DFT results

UCrC$_{2}$(102) surface (Pnma, orthorhombic) by r²SCAN -> E$_{vac}$ − E$_{F}$ 3.09 eV
IrCo$_{2}$Pt(100) surface (P4/nmm, tetragonal), 3.7 Å thick layer by HSE -> E$_{vac}$ − E$_{F}$ 4.83 eV
Nb$_{2}$Mn$_{3}$Ir(10$\bar{1}$0) surface (P6$_{3}$/mmc, hexagonal) by r²SCAN -> E$_{vac}$ − E$_{F}$ 4.02 eV
Ni$_{2}$AgCuIn$_{8}$(110) surface (P422, tetragonal), 13.9 Å thick layer by r2SCAN+rVV10 -> E$_{vac}$ − E$_{F}$ 4.59 eV